DFT results

Crystal, Symmetry, Functional, Result
La₆YGa₂, C2/m, r2SCAN, energy above hull 48 meV/atom; cohesive energy 4.01 eV/atom; states at Fermi level 0.94 per eV per atom; unenhanced Sommerfeld coefficient 19.89 mJ/(mol K²); density 6.06 g/cm³
AgAu₄Zn₁₅, P4/mmm, r2SCAN, energy above hull 51 meV/atom; cohesive energy 2.03 eV/atom; states at Fermi level 0.23 per eV per atom; unenhanced Sommerfeld coefficient 11.0 mJ/(mol K²); density 10.52 g/cm³; formation energy with spin-orbit coupling -0.110 eV/atom
Cu₂AuSi, Pnma, r2SCAN, energy above hull 57 meV/atom; cohesive energy 3.97 eV/atom; states at Fermi level 0.35 per eV per atom; unenhanced Sommerfeld coefficient 3.32 mJ/(mol K²); density 10.4 g/cm³; formation energy with spin-orbit coupling -0.007 eV/atom
In₁₂SnBi₇, R-3, r²SCAN+rVV10, energy above hull 70 meV/atom; cohesive energy 2.61 eV/atom; states at Fermi level 0.41 per eV per atom; unenhanced Sommerfeld coefficient 19.4 mJ/(mol K²); density 8.58 g/cm³; formation energy with spin-orbit coupling 0.030 eV/atom